Simulation summary

Formula, Space group, Functional, Result, experiment
monoclinic Ba2Pd6CuSi, C2/m, r²SCAN, modulus of elasticity in shear 28.3 GPa; Young's modulus E 76.1 GPa; Poisson's ratio ν 0.35; density 7.96 g cm⁻³; bulk modulus 81.3 GPa; AU 0.41, -
monoclinic Ba3Al2As4, C2/c, r2SCAN+rVV10, modulus of elasticity in shear 18.7 GPa; Young's modulus E 49.2 GPa; Poisson's ratio ν 0.32; density 4.75 g cm⁻³; bulk modulus 44.3 GPa; AU 3.3, "Ba3Al2As4 (orthorhombic): density = 4.909 g/cm³ (200 K, from X-ray cell)"
hexagonal Sc6PdBi2, P-62m, r²SCAN, modulus of elasticity in shear 39.6 GPa; Young's modulus E 101 GPa; Poisson's ratio ν 0.27; density 6.23 g cm⁻³; bulk modulus 72.4 GPa; AU 0.22, -
orthorhombic samarium metaphosphate (SmP3O9), C222_1, r2SCAN+rVV10, modulus of elasticity in shear 34 GPa; Young's modulus E 90 GPa, -
tetragonal MgHfN2, I4_1/amd, r²SCAN, modulus of elasticity in shear 158 GPa; Young's modulus E 377 GPa; Poisson's ratio ν 0.19; density 8.59 g cm⁻³; bulk modulus 201 GPa; AU 0.30, -
tetragonal MgFe3Cr8O16, P-4m2, r2SCAN+U, modulus of elasticity in shear 70.0 GPa; Young's modulus E 187 GPa; Poisson's ratio ν 0.34; density 4.87 g cm⁻³; bulk modulus 191 GPa; AU 0.60, -
orthorhombic Be2Zn3Al5As5Te5, P222_1, r²SCAN, modulus of elasticity in shear 37 GPa; Young's modulus E 93 GPa, -
La3BiTe3, R-3, r2SCAN+rVV10, modulus of elasticity in shear 21.2 GPa; Young's modulus E 54.7 GPa; Poisson's ratio ν 0.29; density 6.54 g cm⁻³; bulk modulus 43.7 GPa; AU 0.10, -